Computed values

At the mBEEF level, K2MnGeF6 (No. 148) (spin-parallel state) shows a max. atomic spin moment ms of 4.600 μB.